{"formula": "PdF3", "sg": "R-3c", "case": "+3.6% shear strain between [1-100] and [11-20]", "xc": "r2SCAN+SOC", "D(E) averaged from about 0.2 eV below to about 0.2 eV above EF [states/eV per atom]": 0.553}
{"formula": "TiZr2C2", "sg": "Immm", "case": "+2% biaxial strain in the (001) plane", "xc": "HSE06", "D(E) averaged from about 0.2 eV below to about 0.2 eV above EF [states/eV per atom]": 0.397, "ΔE vs. the undeformed cell [meV/atom]": 14.94, "average in-plane normal stress (+ tensile, − compressive) [GPa]": 8.078}